Simulation summary

Calculations on ZnNi3B4O10 (P1) with r²SCAN+U yield a calculated band gap of the nonpolar reference structure of 3.40 eV.
Calculations on the (100) surface plane of irarsite (IrAsS) (P213, no. 198) with DFT-r2SCAN yield a VBM depth below vacuum of 5.2 eV.
Calculations on rhombohedral BeZn4S4Se (R3m, no. 160) with DFT-r2SCAN yield a frequency of the lowest Γ-point optical mode (negative values denote imaginary frequencies) of 46.54 cm⁻¹.
Calculations on monoclinic ordered RbHg0.5Zn1.5F6 (P21/m, no. 11) with DFT-r2SCAN yield a site-resolved magnetic moment (Hg) of 0.25 Bohr magnetons.
Calculations on CuIn2AsTe2 (I-4m2) with r²SCAN+rVV10 yield a formation energy from the elements of -0.3 eV atom⁻¹.
Calculations on orthorhombic ZrNbCr (Imma, no. 74) with DFT-r2SCAN yield a net magnetic moment μ of 0.0 μB per atom.
Calculations on C2H3F2NO (P21/c) with r²SCAN+rVV10 yield an average Bader volume of C of 5.1 Å3, an average Bader volume of H of 3.2 Å3, an average Bader volume of O of 15.9 Å3, an average Bader volume of N of 15.6 Å3 and an average Bader volume of F of 14.3 Å3.
With DFT-r2SCAN, we obtain for cubic La4Pd12Ag (Im-3m, no. 229) a density of states at the Fermi level of 0.24 per eV per atom.
With r²SCAN+rVV10, we obtain for triclinic SnBSe3 (P1, no. 1) a lattice vibrational free energy at 50 K of 40 meV per atom, a lattice vibrational free energy at 100 K of 35 meV per atom, a lattice vibrational free energy at 200 K of 15 meV per atom, a lattice vibrational free energy at 298 K of -15 meV per atom, a lattice vibrational free energy at 600 K of -148 meV per atom and a lattice vibrational free energy at 1000 K of -383 meV per atom.
With evGW0 from r²SCAN, we obtain for rhombohedral BeInAsTe (R3m, no. 160) an evGW0 direct band gap of 1.91 eV.
With r²SCAN + SOC, we obtain for electron transport in chalcopyrite CdSnAs2 (remark: The undoped crystal's own electrons and holes change the coefficient by 10 μV/K or more up to 10¹⁸ per cm³ at 600 K and up to 10¹⁹ at 900 K, and the second set's often at heavier doping and lower temperature too. Those values hang on the gap, and on giving electrons and holes the same relaxation time. r2SCAN usually makes a gap too narrow. HSE06 gives these bands a gap of 0.25 eV) a Seebeck coefficient S at T = 300 K and doping concentration 1e+18 cm⁻³ of -77 μV/K and a Seebeck coefficient S at T = 300 K and doping concentration 1e+19 cm⁻³ of -34 μV/K.
With DFT-r2SCAN, we obtain for cubic RbLi4Ag3F12 (Im-3, no. 204) a formation energy from the elements of -2.2 eV atom⁻¹.
With rVV10, we obtain for AsF3 (Pna21) (at 3 GPa) a frequency of the lowest Γ-point optical mode (negative values denote imaginary frequencies) of 45.75 cm⁻¹.
With PET-MAD-S 1.6 (machine-learned potential), we obtain for In5GaAlN7 (R3m) an atomic volume of 12 A^3/atom.
With DFT-r2SCAN, we obtain for tetragonal ordered RhGa0.5Al0.5 (P4/mmm, no. 123) a nearest-neighbour Rh–Al distance of 2.59 Å and a nearest-neighbour Rh–Ga distance of 2.59 Å.
With DFT-r2SCAN, we obtain for hexagonal FePt3O8 (P63mc, no. 186) (at 600 K) a phonon thermal conductivity of 8.5 W/(m·K), a k_L (no isotope scattering) of 8.6 W/(m·K), a lattice contribution to the thermal conductivity with 100 nm grains of 5.2 W/(m·K), a phononic thermal diffusivity of 2.6 mm²/s, a ρc_v of 3.25 MJ/(m³ K) and a heat-capacity-weighted anharmonic linewidth (% of frequency) of 2.2.